According to MACE-MPA-0 (machine-learned potential), Zr4AgZn (space group P4/mmm, tetragonal) has a unit cell volume (Z = 1) of 125.4 Å³ and a volume per atom of 20.91 Å³. According to r2SCAN, YAlGeO5 (space group Pbam) has a unit cell volume of 338.6 Å³ and a number of atoms in the cell of 32. According to PBEsol, Sn2GeSiO8 (space group I-4, tetragonal) has a unit cell volume of 242.1 Å³ and a number of formula units Z of 2. At the r2SCAN+rVV10 level, Li3TlHgSe3 (space group P2221) shows a unit cell volume of 359.4 Å³ and a number of formula units Z of 2. At the r2SCAN level, Y2W (space group I4/mmm, tetragonal) shows a unit cell volume of 159.1 Å³, a number of formula units Z of 2 and a volume per atom of 26.52 Å³. According to r2SCAN+rVV10, RbNi4S4 (space group Cmmm, orthorhombic) has a unit cell volume of 370.1 Å³ and a number of atoms in the cell of 18. According to SevenNet-l3i5 (machine-learned potential), CaPtAuIn (space group R3m, rhombohedral) has a unit cell volume (hexagonal axes) of 275.2 Å³ and a number of formula units Z of 3. According to r2SCAN, Ba2Sb2O7 (space group Imma, orthorhombic) has a unit cell volume (44 atoms) of 652.1 Å³ and a volume per atom of 14.82 Å³. According to r2SCAN, In17Al6SbO36 (space group P1) has a unit cell volume (60 atoms) of 715.8 Å³ and a volume per atom of 11.93 Å³. According to r2SCAN+U, NiCrO(AsO4) (space group C2/c, monoclinic) has a unit cell volume (Z = 4) of 367.4 Å³. At the r2SCAN+rVV10 level, Ba2InSbO6 (space group P4/mmm, tetragonal) shows a unit cell volume of 143.0 Å³, a number of atoms in the cell of 10 and a volume per atom of 14.30 Å³. At the r2SCAN level, ScNbVB6 (space group P-6m2, hexagonal) shows a unit cell volume (Z = 1) of 80.64 Å³ and a volume per atom of 8.960 Å³.